Computed values

Formula, Space group, System, Method, Remark, Result
Heusler Co2TiSn(110), Fm-3m, -, r2SCAN, -, electron work function 4.5 eV
LiFeSi2, Fm-3m, "(331) surface, no spin", r2SCAN, -, γ_surf 0.9 J/m²
ScCoAl, Pnma, -, r2SCAN, -, EFG tensor eigenvalue Vzz for Sc -2.11 ×10²¹ V/m²; ηQ(Sc) 0.95; magnitude of the Sc quadrupole coupling constant 11.2 MHz; maximum scandium nuclear quadrupole resonance (NQR) frequency 2.17 MHz; EFG tensor eigenvalue Vzz for Co -2.18 ×10²¹ V/m²; ηQ(Co) 0.57
HfSiSe, P4/nmm, -, r2SCAN, -, "ε″ (interband, 3 eV) 11; ε″ (interband, 5 eV) 11"
monoclinic CsH2BrF8, C2/m, -, r2SCAN, -, hull distance 32 meV atom⁻¹; energy of cohesion 2.72 eV per atom; mass per unit volume 3.03 g/cm3
orthorhombic CuSi2P3, Imm2, -, HSE06 + spin-orbit coupling, -, electrical conductivity per relaxation time σ/τ of the undoped material at room temperature 0.015 ×10¹⁸ per Ω m s; electrical conductivity per relaxation time σ/τ of the undoped material at 600 K 0.55 ×10¹⁸ per Ω m s; electrical conductivity per relaxation time σ/τ of the undoped material at 900 K 2.4 ×10¹⁸ per Ω m s
orthorhombic Cd2OS, Pnma, -, HSE06, -, calculated band gap Eg 1.1 eV
Sr6CaHf(BO3)6, R-3, La on Sr's site, r²SCAN with HSE06 band edges, further charges may be stable, number of unpaired electrons in the +1 charge state 0.00; number of unpaired electrons in the 0 charge state 1
tetragonal HgBe4S5, I-4, -, HSE06 with spin-orbit coupling, -, difference between the direct and fundamental band gaps (HSE06+SOC) 0.00 eV; spin–orbit lowering of the HSE06 gap Eg 0.02 eV
monoclinic osmium trioxide difluoride, P2_1/c, -, r²SCAN+rVV10, -, G-modulus 17.1 GPa; Young's modulus E 41.3 GPa; Poisson ratio (ν) 0.21; mass per unit volume 6.02 g/cm3; modulus of hydrostatic compression 23.6 GPa; universal elastic anisotropy index 0.56
thortveitite-type zinc diphosphate, -, In_Zn, r²SCAN with HSE06 band edges, -, "ZPL position for hole capture by a center of charge -1 4.47 eV; lattice relaxation energy for hole capture by the -1 charge state 1.64 eV; average phonon energy for hole capture in charge state -1 57 meV; classical barrier for nonradiative hole capture in charge state -1 1.21 eV; peak emission energy Eem for hole capture at charge -1 (if radiative) 2.83 eV; PL FWHM (300 K, hole capture, initial charge -1) 0.80 eV"
Cs6CaS4, P63mc, -, r²SCAN+rVV10, -, energy separation ΔE to the next valence band 0.13 eV
orthorhombic Sc5NiPd2, Pbam, -, r2SCAN, -, magnitude of the Pd quadrupole coupling constant 122 MHz; maximum palladium nuclear quadrupole resonance (NQR) frequency 34.8 MHz
LiUI4Cl2, C2, -, r²SCAN+rVV10, -, magnitude of the Cl quadrupole coupling constant 6.40 MHz; maximum chlorine nuclear quadrupole resonance (NQR) frequency 3.56 MHz
α-copper indium diselenide, -, "Cu_i, under the most favorable growth conditions for the defect", r²SCAN with HSE06 band edges, -, formation energy with the Fermi level at midgap 0.98 eV
rhombohedral Cs2AuI, R-3m, -, PBEsol, -, formation enthalpy -0.9 eV per atom
BiInTeS2, P21/m, Sn on Bi's site, DD-RSH-CAM, further charges may be stable, transition level (+/-) above Ev 0.76 eV; transition level (+/-) below Ec 0.87 eV
monoclinic AuAlSe2, C2, -, r²SCAN+rVV10, -, hull distance 75 meV atom⁻¹; energy of cohesion 3.81 eV per atom; mass per unit volume 6.55 g/cm3; heat of formation with spin-orbit effects included -0.556 eV per atom
cubic MgHfIrRh, F-43m, -, PBEsol, -, electrical resistivity at 300 K 10 μΩ cm
ilmenite cadmium metastannate, R-3, conduction-band electrons, HSE06 + spin-orbit coupling, -, highest power factor normalised by the relaxation time at room temperature 2.0 ×10¹⁰ W/(m K² s); highest power factor normalised by the relaxation time at 600 K 5.4 ×10¹⁰ W/(m K² s); highest power factor normalised by the relaxation time at 900 K 9.8 ×10¹⁰ W/(m K² s)
monoclinic MgZrGa6, C2/m, C2/m configuration, HSE06, -, density of states within about 0.4 eV of the Fermi energy 0.326 states/eV per atom
NbCrSi, P-62m, -, r2SCAN, -, magnetization 0.58 T; spin polarization at the Fermi level 28 %
monoclinic Ca2CrNbO6, P2_1/c, -, PBEsol, not the ground state, lowest optical phonon frequency at Γ (imaginary shown as negative) 113.2 cm⁻¹
trigonal Al2BAs3, P3m1, -, r2SCAN, -, calculated band gap Eg 0.7 eV